Simulation summary

Compound; Symmetry; Method; Volume of the unit cell (18 atoms) [Å³]; Volume per atom [Å³]
monoclinic Sn₄Ac₂Sr₃; P2₁/c; r2SCAN+rVV10; 637.9; 35.44